| Crystal | Space group | System | Theory | Remark | Result |
|---|---|---|---|---|---|
| ScPt₂Al₄ | Pnma | - | r²SCAN | - | absorption of a small sphere in water (400 to 700 nm) 18 μm²/μm³; absorption of a small sphere in water (700 to 1350 nm) 5.8 μm²/μm³ |
| Mg₂Sb | P4/nmm | 121Sb Mössbauer spectrum | r²SCAN | - | isomer shift against InSb (Sb) 0.38 mm/s; quadrupole coupling (Sb) 0.31 mm/s; field gradient Vzz (Sb) -0.71 ×10²¹ V/m²; field gradient's asymmetry (Sb) 0.00 |
| Os on Ge(111) | - | - | r²SCAN | - | interface energy 1.58 J/m² |
| Pb₂NbO₂(SeO₃)₂Cl | P2₁ | S incorporated on the Cl sublattice | r²SCAN with HSE06 band edges | further charges may be stable | unpaired electrons (charge +3) 2; unpaired electrons (charge 0) 1; unpaired electrons (charge -1) 0.00 |
| zirconium(III) chloride | P6₃/mcm | - | r²SCAN+rVV10 | - | electrons per atom (filled shells, Zr 4d) 2.4; band centre from the Fermi level (filled shells, Zr 4d) -4.80 eV; electrons per atom (filled shells, Cl 3p) 5.3; band centre from the Fermi level (filled shells, Cl 3p) -5.72 eV |
| alpha-terbium metaborate | - | - | HSE | 4f levels left out | computed band gap 7.55 eV |
| C₅H₁₁N₂O₅P | P1̄ | - | r²SCAN+rVV10 | - | nearest neighbours (H–O) 0.99 Å; nearest neighbours (H–N) 1.02 Å; nearest neighbours (C–H) 1.08 Å; nearest neighbours (C–N) 1.33 Å; nearest neighbours (P–O) 1.51 Å |
| Si channel with an amorphous HoO₀.₉₁N₀.₃₉ dielectric | - | - | r²SCAN with hybrid band edges | a learned potential made the glass; this method failed its lab check; 4f levels left out | electron barrier 0.949 eV; hole barrier 1.363 eV |
| Ni4Au | R-3m | at 6 GPa | EAM (force field) | - | lowest optical phonon at the zone centre (negative if imaginary) 52.12 cm⁻¹ |
| germanium tetrahydride | Pmma | - | rev-vdW-DF2 | - | computed band gap 0.00 eV |
| AgAuIn | P4/nmm | - | r²SCAN | - | nearest neighbours (Ag–In) 2.88 Å; nearest neighbours (Au–In) 2.88 Å |
| CuAuZn₂ | I4̄m2 | - | r²SCAN | - | mean Bader charge (Cu) 0.04 e; mean Bader charge (Au) -0.83 e; mean Bader charge (Zn) 0.39 e |
| Ca2MgMoN4 | Pmn21 | - | r²SCAN | - | highest polar longitudinal frequency 902 cm-1 |
| Tb₂Rh₃Sn₅ | Cmc2₁ | - | r²SCAN | - | mean Bader basin volume (Tb) 17.4 Å³; mean Bader basin volume (Rh) 21.8 Å³; mean Bader basin volume (Sn) 22.0 Å³ |
| cubic ZnS(100) covered by tetragonal TaP(001) | - | - | r²SCAN+rVV10 with HSE06 band edges | this method failed a lab check: a barrier's change between two metals on one substrate | electron barrier 2.16 eV; hole barrier 1.24 eV |
| YI₂Cl | C2/m | - | r²SCAN+rVV10 shifted to the HSE06 gap | - | refractive index at long wavelengths 1.94; electronic permittivity 3.78; refractive index at 589 nm 2.01; birefringence at long wavelengths 0.095; birefringence at 589 nm 0.115; Abbe number 19 |